{"compound": "Ti2Pd3 contact to Ga2AsSb (110)", "method": "r2SCAN", "interface energy [J/m²]": 0.41}
{"compound": "TaNi2 contact to 6H-SiC (0001)", "method": "r2SCAN", "interface energy [J/m²]": 1.69}
{"compound": "Ni2Ge on ZnSe(110)", "method": "r2SCAN", "interface energy [J/m²]": 1.23}